{"compound": "Ba24IrO(BO2)(BO3)7P7", "space_group": "Cm", "method": "DFT-r2SCAN", "net moment [μB/formula unit]": 0.00}
{"compound": "As2Te3", "space_group": "Cm", "method": "r2SCAN+rVV10", "magnetic moment [μB/formula unit]": 0.00}
{"compound": "Tl2HSBr", "space_group": "P21/m", "method": "r2SCAN+rVV10", "net magnetic moment [μB per formula unit]": 0.00}
{"compound": "PuPt5", "space_group": "R3m", "method": "rVV10", "total spin moment per formula unit [μB]": 0.00}
{"compound": "NaMnB2O5", "space_group": "C2/c", "method": "r2SCAN+U", "net magnetic moment [μB/formula unit]": 4.00}
{"compound": "FrLaO2", "space_group": "R-3m", "method": "DFT-r2SCAN", "total moment μ_tot [μB per formula unit]": 0.00}
{"compound": "AgCd2AlTe4", "space_group": "I-42m", "method": "r2SCAN+rVV10", "net magnetic moment [μB/formula unit]": 0.00}
{"compound": "Mn4V2O9", "space_group": "P-3c1", "method": "PBE+U", "net moment per formula unit [μB]": 0.00}
{"compound": "NiTi2V2N3", "space_group": "P3", "method": "DFT-r2SCAN", "total spin moment [μB per formula unit]": 0.29}
{"compound": "HfTa2Fe3", "space_group": "P4/mmm", "method": "DFT-r2SCAN", "total magnetic moment [μB per formula unit]": 2.11}
{"compound": "GaZr3N4", "space_group": "Pm-3m", "method": "DFT-r2SCAN", "net magnetic moment [μB per formula unit]": 0.00}
{"compound": "Pu4As3P", "space_group": "Pm-3m", "method": "MGGAC", "remark": "another spin order may be lower", "total moment μ_tot [μB per formula unit]": 19.61}